First-principles data

Calculations on Rb2Se3 (Cmc21) with r2SCAN+rVV10 yield a unit cell volume of 660.6 Å³ and a number of atoms in the cell of 20.
With PBEsol, we obtain for Cu2 Ge1 Hg1 S3 Se1 (Cm, no. 8) a unit cell volume (16 atoms) of 323.8 Å³.
With PET-OMAD-S (machine-learned potential), we obtain for Mg1 S3 Sn2 (I4/mmm, no. 139) a unit cell volume of 265.8 Å³, a number of formula units Z of 2 and a volume per atom of 22.15 Å³.
Calculations on chalcopyrite magnesium silicon diphosphide (I4̄2d, no. 122) with B3LYP yield a unit cell volume (Z = 4) of 341.8 Å³.
With r2SCAN+rVV10, we obtain for Cl4 F2 K2 Nb1 (C2/m, no. 12) a unit cell volume (18 atoms) of 419.2 Å³.
Calculations on Ga2 In1 P2 Sb1 (P3m1, no. 156) with PET-OMAD-S (machine-learned potential) yield a unit cell volume (6 atoms) of 145.8 Å³ and a volume per atom of 24.30 Å³.
With PBEsol, we obtain for B1 Cu2 In1 Se4 (I4̄, no. 82) a unit cell volume (Z = 2) of 323.1 Å³ and a volume per atom of 20.20 Å³.
With r2SCAN, we obtain for BaCaO2 (R-3m) a unit cell volume (hexagonal axes) of 207.6 Å³ and a number of formula units Z of 3.
With PET-OMat-S (machine-learned potential), we obtain for Hf2 N4 V1 Zr1 (P4mm, no. 99) (remark: not the ground state) a unit cell volume of 90.18 Å³ and a number of formula units Z of 1.
Calculations on Y4Sn2Ge (C2/m) with r2SCAN yield a unit cell volume (Z = 2) of 388.2 Å³.
With r2SCAN, we obtain for LaScS3 (Cmcm) a unit cell volume of 446.0 Å³ and a number of formula units Z of 4.
Calculations on Ca1 Cu2 S2 (P3̄m1, no. 164) with MACE-MPA-0 (machine-learned potential) yield a unit cell volume of 87.96 Å³, a number of formula units Z of 1 and a volume per atom of 17.59 Å³.